Simulation summary

| crystal | symmetry | theory | remark | result |
|---|---|---|---|---|
| Ge3Pb5 | Fmm2 | DFT (PBEsol) | - | conventional cell volume (32 atoms) 1081 Å³ |
| MnPS3 | C2/m | PBE+D3 | D3 may have made this false | volume of the unit cell (20 atoms) 389.2 Å³ |
| Co2NiRu5Ge2Si6 | P1 | DFT (PBEsol) | - | volume of the unit cell (16 atoms) 199.5 Å³; volume per atom 12.47 Å³ |
| LaNi3 | R-3m | CHGNet 0.3.0 (machine-learned potential) | - | conventional cell volume (hexagonal axes) 552.7 Å³; number of formula units Z 9; volume per atom 15.35 Å³ |
| HgZn4Se2Te3 | R3m | r2SCAN+D4 | - | unit cell volume (hexagonal axes) 814.4 Å³; number of formula units Z 3 |
| La6Ir3Te | P21/m | DFT (r2SCAN) | - | volume of the conventional unit cell (Z = 2) 617.0 Å³; volume per atom 30.85 Å³ |
| In7P2As3Sb2 | R3m | PET-OMat-S (machine-learned potential) | - | unit cell volume (hexagonal axes) 1286 Å³; number of atoms in the cell 42 |
| Ag3NO3S | R3c | DFT (PBEsol) | - | cell volume (hexagonal axes, 48 atoms) 675.4 Å³; volume per atom 14.07 Å³ |
| Cs2SnI6 | Fm-3m | DFT (PBE) | - | unit cell volume 1747 Å³; number of atoms in the cell 36 |
| CsPbBiF6 | P3m1 | DFT (r2SCAN) | - | volume of the conventional unit cell (9 atoms) 173.3 Å³; volume per atom 19.26 Å³ |
| CoMnSi2N4 | I-4 | DFT (r2SCAN) | - | unit cell volume 164.5 Å³; number of formula units Z 2 |
| Ti2TaNbRu2Al10 | I4/mmm | MACE-MPA-0 (machine-learned potential) | - | unit-cell volume 495.7 Å³; number of formula units Z 2 |
| hexacyanocobaltic acid (CoC6N6H3) | P-31m | DFT (r2SCAN) | - | cell volume (16 atoms) 199.0 Å³ |
| AgGa2AsSe2 | I-4m2 | BEEF-vdW | - | volume of the unit cell 309.2 Å³; number of atoms in the cell 12 |
| strontium stannate (SrSnO3) | Imma | PET-OMat-S (machine-learned potential) | - | volume of the unit cell (20 atoms) 275.8 Å³; volume per atom 13.79 Å³ |
| W2SSe3 | Pmn21 | GFN1-xTB (tight binding) | - | unit cell volume 219.9 Å³; number of atoms in the cell 12 |
| Cu2MnSnTe3S | Cm | r2SCAN+rVV10 | - | unit-cell volume 422.6 Å³; number of formula units Z 2 |
| TaNbCN | Pmm2 | MACE-MPA-0 (machine-learned potential) | - | unit cell volume 90.36 Å³; number of atoms in the cell 8 |
| ScInN2 | R-3m | PET-MAD-S 1.6 (machine-learned potential) | - | conventional cell volume (hexagonal axes) 142.8 Å³; number of formula units Z 3 |
| Zn2SSe | Pmn21 | DFT (PBEsol) | - | cell volume 166.2 Å³; number of atoms in the cell 8 |
| HfMo2Cr | P2/m | DFT-LDA | - | volume of the unit cell 60.21 Å³; number of formula units Z 1 |
| MgCd2Se3 | Cmc21 | DFT (r2SCAN) | - | cell volume 671.1 Å³; number of atoms in the cell 24 |
| NiCu3In2 | P-3m1 | PET-OMat-S (machine-learned potential) | - | conventional cell volume (Z = 1) 88.60 Å³ |
| KZnSb | P63/mmc | DFT (PBEsol) | - | unit cell volume (6 atoms) 182.8 Å³; volume per atom 30.46 Å³ |
| Ca2ZnWO6 | P21/c | r2SCAN+rVV10 | - | cell volume V 230.6 Å³; number of formula units Z 2; volume per atom 11.53 Å³ |
| double perovskite Tl2NiMnO6 | - | hybrid DFT (HSE06) | - | cell volume V (20 atoms) 217.2 Å³ |
| K2CeMgSe4 | P2/m | r2SCAN+rVV10 | - | unit-cell volume 223.0 Å³; number of atoms in the cell 8 |
| Ag5Au2SnSb | Imm2 | OFR2 | - | cell volume (18 atoms) 349.5 Å³; volume per atom 19.41 Å³ |
| scandium vanadate (ScVO4) | P2/c | DFT (PBEsol) | - | unit cell volume 120.5 Å³; number of atoms in the cell 12; volume per atom 10.05 Å³ |
| Hg2Cd3SSe4 | R3m | Stillinger-Weber (force field) | - | unit cell volume (hexagonal axes) 816.9 Å³; number of formula units Z 3; volume per atom 27.23 Å³ |
| rutile-type tantalum dioxide | - | DFT (r2SCAN) | - | unit cell volume 70.26 Å³; number of atoms in the cell 6 |
| MgPb2Sn2Te5 | R3m | DFT (PBEsol) | - | volume of the unit cell (hexagonal axes, 30 atoms) 930.8 Å³; volume per atom 31.03 Å³ |